We ran DFT-PBE on Sn₈Fe₃La₄ [Pmm2] (remark: another spin order may be lower) and found that its total spin moment is 1.76 μB per formula unit.

When L12 Pt₃V is calculated with DFT (LDA), the total spin moment is 1.23 μB per formula unit.

We ran DFT-r2SCAN on Nb₃AcK₂O₉ [P4/mmm] and found that its total spin moment is 0.00 μB per formula unit.

When VCd₄Na₃S₈ [P4̄] is calculated with DFT-r2SCAN, the total spin moment is 0.00 μB per formula unit.

When MoFeSi₂ [P2₁] is calculated with DFT-PBE (remark: other calculations of this phase find no net moment), the total spin moment is 0.68 μB per formula unit.

When Al₆PtCo₃Ru₂ [P4/mmm] is calculated with DFT-HSE06 (remark: another spin order may be lower), the total spin moment is 3.05 μB per formula unit.

We ran r²SCAN+rVV10 on FePdSnGeS4 [Pca21] and found that its total spin moment is 0.00 μB per formula unit.

We ran DFT-r2SCAN on Hf5Sn3 [P63/mcm] and found that its total spin moment is 0.00 μB per formula unit.

We ran DFT-r2SCAN on Mg₄BaGe₃ [P4/mmm] and found that its total spin moment is 0.00 μB per formula unit.

We ran r²SCAN+rVV10 on Tl5Al3Se8 [P-42m] and found that its total spin moment is 0.00 μB per formula unit.

When Ni₂ZrAs [Fm3̄m] is calculated with DFT-PBE, the total spin moment is 0.00 μB per formula unit.

When PtCo₄Ir₂GeSi₄ [I4mm] is calculated with DFT-r2SCAN (remark: another spin order may be lower), the total spin moment is 3.29 μB per formula unit.

When ilmenite-type manganese metastannate is calculated with DFT-r2SCAN, the total spin moment is 0.00 μB per formula unit.

When PaNiCu₂O₆ [C2/c] is calculated with r²SCAN+U, the total spin moment is 0.00 μB per formula unit.

We ran DFT-r2SCAN on Cr4Ga2CN [P-3m1] and found that its total spin moment is 0.00 μB per formula unit.

When Cu₃Mn₄Sc₂C₃ [C2/c] is calculated with DFT-r2SCAN, the total spin moment is 0.00 μB per formula unit.